DFT-PBEsol predicts that Pt4I3Br5 (P1) has a cell volume V of 353.1 Å³ and a number of atoms in the cell of 12.
r²SCAN+D3(BJ) gives CsPbIF2 (P4/mmm) a conventional cell volume (Z = 1) of 159.3 Å³.
r²SCAN+rVV10 gives ZnAl2GeN4 (I-42m) a unit-cell volume (16 atoms) of 172.8 Å³.
DFT-PBEsol gives Ag2CdSnSeS3 (Pm) a unit cell volume of 197.9 Å³, a number of atoms in the cell of 8 and a volume per atom of 24.74 Å³.
DFT-r2SCAN predicts that ScCo3B2 (P6/mmm) has a unit-cell volume of 60.54 Å³ and a number of formula units Z of 1.
DFT-r2SCAN predicts that FeCo3B4 (Pmn21) has a unit-cell volume of 123.4 Å³, a number of formula units Z of 2 and a volume per atom of 7.710 Å³.
MACE-MPA-0 (machine-learned potential) gives AlGa3P2As2 (I4/mmm) a volume of the conventional unit cell of 283.6 Å³ and a number of formula units Z of 2.
r²SCAN+U+rVV10 gives BiCoMn2O6 (Pc) a unit cell volume (Z = 4) of 428.0 Å³.